Compound	Symmetry	System	Functional	Result	experimental value
orthorhombic CaGa₂O₄ (calcium gallate)	Pna2₁	conduction electrons	HSE06+SOC	Seebeck coefficient at 600 K (doping 1e+18 per cm³) -457 μV/K; Seebeck coefficient at 600 K (doping 1e+19 per cm³) -263 μV/K; Seebeck coefficient at 600 K (doping 1e+20 per cm³) -100 μV/K	-
Cu2CdSnS4	Pmn21	Cu vacancy, in the growth that favours it most	r²SCAN with HSE06 band edges	formation energy with Fermi level in mid gap 0.55 eV	-
orthorhombic Br₄Li₂Mg	Cmmm	p-type transport	HSE06+SOC	Seebeck coefficient at 900 K (doping 1e+18 per cm³) 792 μV/K; Seebeck coefficient at 900 K (doping 1e+19 per cm³) 594 μV/K; Seebeck coefficient at 900 K (doping 1e+20 per cm³) 397 μV/K; Seebeck coefficient at 900 K (doping 1e+21 per cm³) 206 μV/K	-
cubic GaIrRuTi	F4̄3m	p-type transport	HSE06+SOC	Seebeck coefficient at 600 K (doping 1e+18 per cm³) 327 μV/K; Seebeck coefficient at 600 K (doping 1e+19 per cm³) 294 μV/K; Seebeck coefficient at 600 K (doping 1e+20 per cm³) 130 μV/K	-
A15 Nb3Os	Pm-3n	-	PBEsol	density 11.67 g/cm³; energy above competing phases -45 meV/atom; states at Fermi level 0.70 per eV per atom	density 11.59 g/cm³
orthorhombic AlCrS₃	Cmc2₁	600 K	r²SCAN+rVV10	cubic forces at classical thermal displacements percent of harmonic 22; four phonon percent of heat carrying phonons scattering 9; tunnelling percent of conductivity 1	-
orthorhombic Al₃Au₄Y₂	Cmce	-	r²SCAN	permittivity at 633 nm (ε1) -10; permittivity at 633 nm (ε2) 16	-
triclinic CeHf₃O₈	P1	600 K	r²SCAN	lattice thermal conductivity (a) 2.8 W/(m K); lattice thermal conductivity (b) 3.0 W/(m K); lattice thermal conductivity (c) 2.8 W/(m K)	-
rhombohedral Ag₂Cl₆CsSb	R3	-	r²SCAN+rVV10	volume 28.1 Å³ per atom	-
YRuPdSi2	I-4m2	99Ru Mössbauer spectrum	r²SCAN	isomer shift against Ru metal (Ru) -0.36 mm/s; quadrupole coupling (Ru) -0.27 mm/s; field gradient Vzz (Ru) -3.55 ×10²¹ V/m²; field gradient's asymmetry (Ru) 0.00	-
rhombohedral Cu₅Sc₂Zn₁₂	R3̄m	-	r²SCAN	mean Bader charge (Sc) 1.57 e; mean Bader charge (Cu) -0.28 e; mean Bader charge (Zn) -0.14 e	-
Ta3W2Cr	Cmmm	-	r²SCAN	mean Bader charge (Ta) 0.59 e; mean Bader charge (W) -0.84 e; mean Bader charge (Cr) -0.10 e	-